| Formula | Symmetry | System | Functional | Remark | Result |
|---|---|---|---|---|---|
| SrI2 | P63/mmc | - | DFT-PBEsol | - | calculated direct band gap 1.851 eV |
| Nb2VSb | P42/mmc | - | DFT-r2SCAN | - | magnitude of ms(V) with SOC 1.18 Bohr magnetons |
| SnTaNbO6 | Cm | under biaxial strain of +1% in the (001) plane, other dimensions fixed | DFT-PBEsol | without LO-TO splitting | ω_max(Γ) 808 cm^-1 |
| Ca26MnF54 | Fm-3m | - | DFT-r2SCAN | - | calculated band gap 5.05 eV |
| Ca2Pt4GaSi3 | P-4m2 | - | DFT-r2SCAN | - | N(EF) with SOC 0.49 per eV per atom |
| Li4(OH)3Br | P21/m | - | DFT-r2SCAN | - | electron DOS effective mass 0.55 m0; 300 K effective density of conduction-band states NC 1e+19 cm⁻³; energy difference between the first and second conduction bands 1.48 eV; hole mass 9.2 m0; hole density-of-states effective mass 8.3 m0; effective valence band density of states (300 K) 6e+20 cm⁻³ |
| (010) Fe3Al2 surface | Fdd2 | 9.2 Å thin film | DFT-r2SCAN | - | E_vac − EF 4.39 eV |
| FeCo2AlC | P4/mmm | +1% biaxial strain in the (100) plane | DFT-HSE06 | doubtful: the reference from which the result counts may be unsound | softest optical mode frequency at q = 0 (negative if unstable) -57.93 cm^-1 |
| In2TiO5 | Pnma | F dopant on an O site, 4c site (0.37, 0.25, 0.15), most favorable growth conditions for this defect | r²SCAN with HSE06 band edges | - | formation energy (charge +1, Fermi level at VBM) -3.15 eV; formation energy (charge 0, Fermi level at VBM) 0.53 eV |
| MgTiFe4 | F-43m | +1% uniaxial deformation along [111] | PBEsol+DMFT | - | maximum long-time d-shell magnetic moment in the paramagnetic phase 0.911 Bohr magnetons; largest instantaneous d-electron local moment 1.966 Bohr magnetons; quasi-particle mass in units of the bare band mass 2.252 |
| BaY2In2 | P4/mbm | - | DFT-r2SCAN | - | site-projected magnetic moment of Y 0.15 Bohr magnetons |
| KBr(100) deposited on Mg3NF3(100) | - | - | r²SCAN+rVV10 with HSE06 band edges | - | valence band lineup (film measured from the substrate) -1.06 eV; conduction band lineup (film measured from the substrate) -1.02 eV |